DFT-r2SCAN run on TaGeSi [P6122, #178] finished: unit-cell volume = 273.8 Å³, number of atoms in the cell = 18
DFT-r2SCAN run on Al2(CN2)3 [R-3c] finished: cell volume (hexagonal axes, Z = 6) = 700.9 Å³
DFT-PBE run on InAlN2 [Pmn21, #31] finished: unit cell volume = 104.6 Å³, number of formula units Z = 2
OFR2 run on A15 Mo3Si finished: unit cell volume (Z = 2) = 115.4 Å³
r2SCAN+rVV10 run on LiC6Br [P-6m2, #187] finished: unit cell volume = 110.6 Å³, number of formula units Z = 1
DFT-r2SCAN run on MgTi3Co4 [Im-3m, #229] finished: unit cell volume = 211.5 Å³, number of atoms in the cell = 16, volume per atom = 13.22 Å³
r2SCAN+U run on Mn3In3SnSbO12 [R3, #146] finished: unit cell volume (hexagonal axes) = 760.2 Å³, number of atoms in the cell = 60
DFT-r2SCAN run on Ca2CrP3 [P-1, #2] finished: cell volume V = 245.7 Å³, number of atoms in the cell = 12, volume per atom = 20.47 Å³